Computed values

Formula  Space group  Functional  Remark  Result
AcPt₃  Pm3̄m, #221  r2SCAN  -  cell volume (4 atoms) 79.48 Å³
ScTaC  P3̄m1, #164  r2SCAN  -  unit cell volume 92.40 Å³; number of atoms in the cell 6
SrCa₅Ir₂O₁₂  P1, #1  MACE-MPA-0 (machine-learned potential)  -  unit-cell volume (20 atoms) 291.8 Å³
Ca₂ZnRhO₆  P2₁/c, #14  r2SCAN  -  cell volume V (20 atoms) 228.2 Å³
2H-lead iodide  P3̄m1, #164  r2SCAN+rVV10  -  cell volume V 127.0 Å³; number of atoms in the cell 3
Cu₄CoSn₂S₇  C2, #5  MACE-MPA-0 (machine-learned potential)  not the ground state  volume of the unit cell 556.3 Å³; number of atoms in the cell 28
Lu₃As₂S  P3̄m1, #164  r2SCAN  -  unit cell volume (6 atoms) 130.2 Å³
SnS2  I-42d  r2SCAN  -  unit cell volume (Z = 4) 345.5 Å³
Pd₂SeS  P2₁/c, #14  r2SCAN+rVV10  -  conventional cell volume 887.0 Å³; number of formula units Z 12
La₂B₄O₉  P1̄, #2  HSE06  -  unit-cell volume (Z = 2) 309.0 Å³
Ca₃HgO  Pm3̄m, #221  r2SCAN  -  volume of the unit cell (5 atoms) 111.8 Å³
NbPt  Pmma, #51  r2SCAN  -  cell volume V 64.86 Å³; number of formula units Z 2
AlBP₂  Pmn2₁, #31  r2SCAN  -  unit cell volume 125.7 Å³; number of atoms in the cell 8
NiPd  P3̄m1, #164  MEAM (force field)  -  conventional cell volume 52.47 Å³; number of atoms in the cell 4
K3InI4  I4/mmm  r2SCAN  -  conventional cell volume (16 atoms) 705.4 Å³
In₃₂GeBi₃₀Te  Pmm2, #25  r2SCAN+rVV10  -  unit cell volume 1942 Å³; number of atoms in the cell 64
Hf2InS  R3m  r2SCAN  -  cell volume (hexagonal axes, Z = 3) 238.8 Å³; volume per atom 19.90 Å³
MgZn₃O₄  Pm, #6  PET-OMat-S (machine-learned potential)  -  unit cell volume 98.87 Å³; number of formula units Z 1
Rb4AgCl5  Immm  PBE  -  unit-cell volume 676.5 Å³; number of atoms in the cell 20
AgCuCdGeSe₂S₂  C2, #5  PET-OMAD-S+D3(BJ) (machine-learned potential)  -  unit cell volume (Z = 2) 345.4 Å³
Li₃AuBi  P2₁/m, #11  r2SCAN  -  volume of the conventional unit cell 184.2 Å³; number of formula units Z 2
LaGeAl  P6̄m2, #187  HSE06  -  volume of the conventional unit cell 70.29 Å³; number of formula units Z 1
Li₄CuAlSe₄  Pmmn, #59  r2SCAN+rVV10  -  unit cell volume (Z = 2) 398.8 Å³
Pd₃Pt₃Al₈  P2/m, #10  PET-OMat-S (machine-learned potential)  -  cell volume V 232.8 Å³; number of atoms in the cell 14